DFT results

Compound & Space group & Theory & Result \\
\hline
Fe1 O1 Se4 Sr4 & R-3m, no. 166 & r2SCAN & site magnetic moment (max.) 2.83 μ_B; magnetisation μ0M 0.00 T; energy advantage of parallel spin alignment over the best alternative arrangement -8 meV per magnetic atom \\
calcium zinc phosphide (Ca2ZnP2) & Cmc2_1, no. 36 & r²SCAN, with polar phonons by Feynman's polaron & large-polaron mass m_pol (electrons) 0.416 m_e \\
ordered Hf0.5Ti0.5C & P4/nmm, no. 129 & MACE-MPA-0 (machine-learned potential) & lowest zone-center optical phonon frequency (negative if imaginary) 125.8 cm-1 \\
tantalum silicide (Ta4Si3) & P6/mmm, no. 191 & r2SCAN & enthalpy of formation -0.21 eV per atom \\